DFT results

1. CsCuHgSe2 [Cmme]: r2SCAN+rVV10 electrons per atom (filled shells, Se 4p) 5.0, band centre from the valence band top (filled shells, Se 4p) -2.37 eV
2. Zr$_2$PdPtCu$_2$In$_2$ [Pmmm, no. 47], m/n superlattice, m = 2, n = 2: DFT-PBEsol density of states within about 0.4 eV of the Fermi level 0.427 states/eV per atom
3. amorphous O$_{66.67}$Ti$_{33.33}$, Fe incorporated on the Ti site, arithmetic mean over sites: DFT-HSE06 (remark: this method failed its lab check; a learned potential made the glass) transition level above valence band (0/-1) 1.16 eV, transition level below conduction band (0/-1) 3.08 eV, transition level above valence band (-1/-2) 3.19 eV, transition level below conduction band (-1/-2) 1.05 eV
4. lanthanum ruthenium nitride (La$_4$RuN) [C2/m, no. 12]: r2SCAN+rVV10 states at the Fermi level 0.67 per eV per atom
5. C$_{14}$H$_{10}$ClNO$_2$ [P-1, no. 2]: DFT-HSE06 theoretical least direct gap 4.71 eV, theoretical band gap with spin-orbit coupling 4.71 eV
6. NiSiO$_4$ [P-3m1, no. 164]: r2SCAN+U volume 12.5 Å³ per atom
7. calcium manganese oxide (Ca$_5$MnO$_6$) [C2/m, no. 12]: r2SCAN+U theoretical least direct gap 3.52 eV
8. Ruddlesden–Popper Sr$_3$Rh$_2$O$_7$: DFT-r2SCAN plasma frequency 1.37 eV, rms Fermi velocity 1.61 ×10⁵ m/s, resistivity times mean free path 47.4 ×10⁻¹⁶ Ω m², lowest plasma frequency 0.27 eV, highest plasma frequency 1.67 eV, resistivity times mean free path along best axis 32.1 ×10⁻¹⁶ Ω m²
9. barium iron fluoride (Ba$_2$FeF$_6$) [Cmce, no. 64]: r2SCAN+U hole mass (along c) 40 m_e, hole mass (along b) 40 m_e
10. Mg$_6$In$_5$Ga intermetallic [C2/m, no. 12]: DFT-r2SCAN interband ε2 (0.5 eV) 63, interband ε2 (0.75 eV) 51, interband ε2 (1 eV) 22, interband ε2 (1.25 eV) 38, interband ε2 (1.5 eV) 28, interband ε2 (2 eV) 18
11. palladium silver antimonide (Pd$_6$AgSb) [P4/mmm, no. 123]: DFT-r2SCAN field gradient Vzz (Ag) -0.62 ×10²¹ V/m², field gradient's asymmetry (Ag) 0.00, field gradient Vzz (Sb) 0.59 ×10²¹ V/m², field gradient's asymmetry (Sb) 0.00, quadrupole coupling size (Sb) 7.79 MHz, highest NQR line (Sb) 2.34 MHz
12. yttrium americium oxide (Y$_6$AmO$_{12}$) [R-3, no. 148]: DFT-r2SCAN mean electron effective mass 9.80 electron masses